DFT results

r2SCAN+rVV10 run on Y4AlSe2 in Cmcm finished: average Bader volume of Y = 19.6 Å3, average Bader volume of Al = 42.3 Å3, average Bader volume of Se = 31.2 Å3
GW (G₀W₀@HSE06) run on As16O41 in C2, start: HSE06 finished: calculated VBM–CBM gap = 4.55 eV
hybrid DFT (HSE06) run on amorphous TiO (atomic ratio Ti:O = 33.3:66.7), Lu on the Ti site (remark: this method missed its lab check; a learned potential made the glass) finished: spread (1σ) across sites of the vertical defect level above Ev for charge 0 to -1 = 0.35 eV
r2SCAN+U run on Ba3Nb2VO9 in P-3m1, for T = 300 K finished: frequency at which the normalised accumulated lattice thermal conductivity reaches 50% = 61 cm⁻¹, frequency at which the normalised accumulated lattice thermal conductivity reaches 90% = 251 cm⁻¹
r2SCAN+rVV10 run on Cu3(TeO3)2Br2 in C2/m (remark: without LO-TO splitting) finished: highest Γ-point phonon frequency = 801 cm⁻¹
DFT (r2SCAN) run on MnPtGe in P-6m2 finished: magnetic moment at the Mn site = 4.05 Bohr magnetons, magnetic moment at the Pt site = 0.09 Bohr magnetons, magnetic moment at the Ge site = -0.09 Bohr magnetons
DFT (r2SCAN) run on Sc2Sn in P6_3/mmc finished: magnetisation μ0M = 0.31 T, spin polarization at the Fermi level = 26 %
DFT (r2SCAN) run on TiWRh6 in P4/mmm finished: density of states at the Fermi energy = 0.47 per eV per atom
DFT (r2SCAN) run on MnPuO4(OH)2 in Cm finished: enthalpy of formation = -1.87 eV/atom
DFT (r2SCAN) run on Sr3Ni2Cu2As4 in P-3m1 finished: unscreened Drude plasma energy = 2.94 eV, unscreened plasma energy (minimum over polarisation directions) = 0.21 eV, lowest bulk plasmon energy = 14.11 eV, fraction of incident sunlight absorbed by an opaque specimen = 60 %, luminous transmittance T_lum for a 10 nm thin film = 46 %, hyperbolic bandwidth = 0.40 eV
DFT (r2SCAN) run on Pd8Pt2Bi in C2/m finished: Vzz at the Bi nucleus = -3.46 ×10²¹ V/m², η of the EFG at Bi = 0.36, Bi NQCC (absolute value) = 35.3 MHz, highest-frequency Bi NQR line = 5.81 MHz
DFT-PBEsol run on In2Al3PAs4 in I-4m2 finished: calculated minimum direct band gap = 0.931 eV
DFT (r2SCAN) run on Ca3Ga3SbSi2O14 in P321 finished: pressure coefficient of the highest-frequency mode = 3.6 cm-1/GPa, mode gamma of the highest-energy phonon = 0.41, min. Grüneisen γ (modes ≥ 50 cm-1) = -2.0, elastic bulk modulus = 115 GPa
DFT (r2SCAN) run on LaTiTeO6 in P312 finished: B/G = 2.58, longitudinal speed of sound = 6.13 km/s, speed of sound (transverse waves) = 3.10 km/s, Debye-averaged speed of sound = 3.47 km/s, ΘD = 430 K, minimum lattice thermal conductivity κ_min = 1.2 W m⁻¹ K⁻¹
HSE06 with spin–orbit coupling run on C4H8Cl2GeO2 in C2/c, holes finished: Seebeck coefficient at 900 K and a carrier concentration of 1e+18 cm⁻³ = 785 uV/K, Seebeck coefficient at 900 K and a carrier concentration of 1e+19 cm⁻³ = 586 uV/K, Seebeck coefficient at 900 K and a carrier concentration of 1e+20 cm⁻³ = 388 uV/K, Seebeck coefficient at 900 K and a carrier concentration of 1e+21 cm⁻³ = 188 uV/K
DFT (r2SCAN) run on Y3Pd2Ga9 in Immm finished: calculated VBM–CBM gap = 0.00 eV
PET-OMat-S (machine-learned potential) run on Ru4Co in Immm finished: enthalpy of formation = 0.14 eV/atom
r2SCAN with hybrid band edges run on amorphous Ta0.6Al0.4O2.1–4H-SiC interface (remark: a learned potential made the glass; this method failed a lab check: barrier for electrons) finished: conduction band offset (barrier for electrons) = 0.758 eV
CAM-B3LYP run on MgHg2S3 in P3m1 finished: lowest optical phonon frequency at Γ (imaginary shown as negative) = 22.54 cm⁻¹
TPSS run on Al3NP2 in P3m1 finished: mh* (harmonic average over directions) = 0.373 m_0
hybrid DFT (HSE06) run on CH7NO in Pbca finished: calculated minimum vertical gap between the valence and conduction bands = 6.90 eV, calculated electronic band gap Eg with SOC included = 6.90 eV
r2SCAN with HSE06 band edges run on SrSiN2 in P2_1/c, Sm on the Sr site finished: emission bandwidth at 300 K for hole capture by a center of charge 0 = 0.57 eV
r2SCAN+rVV10 run on Na2PaNpTe4 in P2/m finished: largest spin magnetic moment in an atom-centered sphere = 3.91 Bohr magnetons
HSE12 run on Hf2CSi in P6_3/mmc finished: calculated VBM–CBM gap = 0.00 eV